Simulation summary

Q: What does r²SCAN+rVV10 give for GdCeO2Br2 (P4mm, no. 99)?
A: The effective DOS N_v (T = 300 K) is 1.7e+21 cm⁻³.

Task: estimate the r2SCAN result for the Y-Pd-Zn-Al compound Y2Pd3ZnAl4 (P-4m2, no. 115).
Answer: colour parameter L* 83, CIE a* 0.00, CIELAB b* 20 and CIELAB chroma 20

Task: estimate the r²SCAN+SOC result for C16H16CaO5S (Cmc2_1, no. 36).
Answer: r²SCAN energy gap with spin-orbit interaction 3.93 eV

Q: What does r2SCAN give for ZnGe(PO4)2 (C2/m)?
A: The m_e* along b is 0.41 m0, the m_e* (5° from [101]) is 0.45 m0 and the m_e* (5° from [10−1]) is 0.51 m0.

Q: What does PET-OMat-S (machine-learned potential) give for half-Heusler PtMgSb (F-43m, no. 216) ((110) plane strained biaxially by -1%)?
A: The lowest Γ-point phonon frequency excluding acoustic modes (imaginary reported as negative) is 121.9 cm-1.

Q: What does HSE06+SOC give for the InxGa1−xSb (x = 0.3125)/InAs1−xSbx (x = 0.375) heterojunction, strained to GaSb (001) (remark: a layer has next to no gap)?
A: The band offset CBM(InAs0.625Sb0.375) − CBM(In0.3125Ga0.6875Sb) is -0.641 eV, the band offset VBM(In0.3125Ga0.6875Sb) − VBM(InAs0.625Sb0.375) is 0.311 eV, the theoretical band gap E_g of In0.3125Ga0.6875Sb is 0.351 eV and the theoretical band gap E_g of InAs0.625Sb0.375 is 0.022 eV.

Task: estimate the r2SCAN result for the Ta-Mo compound TaMo5 (Cmmm, no. 65).
Answer: V_zz at the Ta nucleus -3.27 ×10²¹ V/m², (V_xx − V_yy)/V_zz at the Ta site 0.05, magnitude of e²qQ/h at the Ta site 251 MHz and highest pure quadrupole resonance frequency of tantalum 53.7 MHz

Task: estimate the r²SCAN+rVV10 with HSE06 band edges result for a W (100) contact to monolayer HfSe2 (remark: this method failed a lab check: a barrier's change between two contacts, against spectra).
Answer: n-type SBH 0.224 eV and p-type SBH 0.913 eV

Q: What does r2SCAN give for Sn2GeO6 (P2_1/c, no. 14)?
A: The heat of formation is -1.82 eV per atom.

Task: estimate the r2SCAN result for CaPd2As2 (I4/mmm).
Answer: pressure coefficient of the highest-frequency mode 7.5 cm-1/GPa, Grüneisen constant of the highest-frequency vibration 2.99, lowest mode gamma of vibrations at 50 cm-1 or higher 1.96 and B_0 97 GPa

Task: estimate the r2SCAN result for a (001)-oriented surface of iridium zinc boride (Ir4ZnB3) (Pmmm, no. 47).
Answer: surface energy γ 1.54 J/m²

Task: estimate the r2SCAN result for Pt2SrGeSi (P4/nmm, no. 129).
Answer: B_0 122 GPa

Task: estimate the r2SCAN result for the Zr-Mn-Pd compound Zr3Mn2Pd (P4/mmm, no. 123).
Answer: first-neighbor distance r(Zr–Mn) 2.90 Å and first-neighbor distance r(Zr–Pd) 2.90 Å

Task: estimate the r2SCAN result for Rh2LaB2C (I4/mmm, no. 139).
Answer: percent expansion of the a axis for 1% volume expansion 0.34 and Δc/c (%) per 1% ΔV/V 0.31

Task: estimate the r²SCAN+U result for Mo12CoZn7Cd4O48 (P1, no. 1).
Answer: theoretical minimum direct band gap 3.38 eV

Task: estimate the r²SCAN+rVV10 result for LiTi3S6 (P-3m1).
Answer: Li-projected mean phonon frequency 284 cm-1, Ti-projected mean phonon frequency 196 cm-1 and S-projected mean phonon frequency 258 cm-1